Formula & Symmetry & Functional & Result \\
\hline
EuSn3I8 & R-3m & r²SCAN+rVV10 & density 5.10 g/cm³; energy above competing phases 5 meV/atom; cohesive energy 2.89 eV/atom \\
Fe2Tc4GeSi & R-3m, #166 & PBE & density 9.42 g/cm³; energy above competing phases 18 meV/atom; cohesive energy 5.89 eV/atom; states at Fermi level 0.67 per eV per atom \\